ordered Hf2Ge0.5Si0.5 (space group P4/mcc) was studied in r2SCAN meta-GGA, where its energy above hull equals 0.0 meV/atom, its cohesive energy equals 6.42 eV/atom, its states at Fermi level equals 0.38 per eV per atom, its unenhanced Sommerfeld coefficient equals 2.67 mJ/(mol K²), its density equals 11.95 g/cm³ and its formation energy with spin-orbit coupling equals -0.756 eV/atom. Within r2SCAN meta-GGA, PtCrTi2 (space group P4/mmm) is found to have an energy above hull of 71 meV/atom, a cohesive energy of 5.17 eV/atom, a states at Fermi level of 0.52 per eV per atom, an unenhanced Sommerfeld coefficient of 4.96 mJ/(mol K²), a density of 9.68 g/cm³ and a formation energy with spin-orbit coupling of -0.531 eV/atom. Within r2SCAN meta-GGA, Sn2Lu2Ca2O (space group I4/mmm) is found to have an energy above hull of 0.0 meV/atom, a cohesive energy of 4.70 eV/atom, a states at Fermi level of 0.06 per eV per atom, an unenhanced Sommerfeld coefficient of 1.05 mJ/(mol K²), a density of 6.51 g/cm³ and a formation energy with spin-orbit coupling of -1.531 eV/atom. Within r²SCAN+U, CrAsO4 (space group Imma) is found to have a vibrational entropy (50 K) of 4.2 J/(mol K), a vibrational entropy (100 K) of 19.2 J/(mol K), a vibrational entropy (200 K) of 58.8 J/(mol K), a vibrational entropy (298 K) of 95.4 J/(mol K), a vibrational entropy (600 K) of 180.0 J/(mol K) and a vibrational entropy (1000 K) of 250.8 J/(mol K). Sr3Mn2Cu2P4 (space group P-3m1) was studied in r2SCAN meta-GGA, where its energy above hull equals 8 meV/atom, its cohesive energy equals 3.98 eV/atom, its states at Fermi level equals 0.05 per eV per atom, its unenhanced Sommerfeld coefficient equals 1.3 mJ/(mol K²) and its density equals 4.51 g/cm³. ZnFe8 (space group I4/mmm) was studied in r2SCAN meta-GGA, where its energy above hull equals 14 meV/atom, its cohesive energy equals 4.30 eV/atom, its states at Fermi level equals 0.60 per eV per atom, its unenhanced Sommerfeld coefficient equals 12.78 mJ/(mol K²) and its density equals 7.92 g/cm³. VAg2Cs3Cl9 (space group P-3m1) was studied in r²SCAN+U+rVV10, where its energy above hull equals 8 meV/atom, its states at Fermi level equals 0.15 per eV per atom, its unenhanced Sommerfeld coefficient equals 5.4 mJ/(mol K²) and its density equals 4.07 g/cm³. ordered Hf0.5Zr0.5Pd (space group Amm2) was studied in r2SCAN meta-GGA, where its energy above hull equals 0.0 meV/atom, its cohesive energy equals 5.74 eV/atom, its states at Fermi level equals 0.53 per eV per atom, its unenhanced Sommerfeld coefficient equals 2.48 mJ/(mol K²), its density equals 10.69 g/cm³ and its formation energy with spin-orbit coupling equals -0.683 eV/atom. Within r²SCAN+rVV10, MnInAlTe4 (space group I-4) is found to have a vibrational entropy (50 K) of 56.7 J/(mol K), a vibrational entropy (100 K) of 128.1 J/(mol K), a vibrational entropy (200 K) of 227.5 J/(mol K), a vibrational entropy (298 K) of 292.6 J/(mol K), a vibrational entropy (600 K) of 411.6 J/(mol K) and a vibrational entropy (1000 K) of 499.8 J/(mol K). Ti5Ru4Al (space group P4/mmm) was studied in r2SCAN meta-GGA, where its energy above hull equals 30 meV/atom, its cohesive energy equals 5.95 eV/atom, its states at Fermi level equals 0.45 per eV per atom, its unenhanced Sommerfeld coefficient equals 10.7 mJ/(mol K²) and its density equals 7.58 g/cm³. Within r2SCAN meta-GGA, TmMo6S8 (space group R-3) is found to have an energy above hull of 0.0 meV/atom, a states at Fermi level of 0.37 per eV per atom, an unenhanced Sommerfeld coefficient of 12.9 mJ/(mol K²) and a density of 6.16 g/cm³. Pd3Pt3Ge8 (space group P2/m) (P2/m order with 0% unlike pairs) was studied in PBEsol+DMFT, where its electronic heat capacity coefficient γ equals 11.56 mJ/(mol K²). Within PBEsol+DMFT, Nb2Si (space group I4/mcm) is found to have an electronic heat capacity coefficient γ of 4.812 mJ/(mol K²). Zn5ScY4 (space group P4/mmm) was studied in r2SCAN meta-GGA, where its energy above hull equals 6 meV/atom, its cohesive energy equals 3.17 eV/atom, its states at Fermi level equals 0.90 per eV per atom, its unenhanced Sommerfeld coefficient equals 21.1 mJ/(mol K²) and its density equals 5.54 g/cm³. Within r²SCAN+U, Mn4K11O16 (space group I-42m) is found to have an energy above hull of 8 meV/atom, a states at Fermi level of 0.33 per eV per atom, an unenhanced Sommerfeld coefficient of 24.2 mJ/(mol K²) and a density of 2.80 g/cm³. Al2CuPt2NiTi2 (space group P-4m2) was studied in r2SCAN meta-GGA, where its energy above hull equals 9 meV/atom, its cohesive energy equals 5.36 eV/atom, its states at Fermi level equals 0.54 per eV per atom, its unenhanced Sommerfeld coefficient equals 10.16 mJ/(mol K²), its density equals 9.74 g/cm³ and its formation energy with spin-orbit coupling equals -0.796 eV/atom.